DFT results

Calculations on sodium cadmium phosphate (I-4) with DFT-r2SCAN yield a calculated density of 3.548 g cm⁻³, a mean nearest-neighbour (NN) spacing of 1.741 Å, a lattice parameter a of 5.318 Å, a cell length c of 7.624 Å and a mean first-shell distance ⟨R⟩ for the O site of 1.544 Å.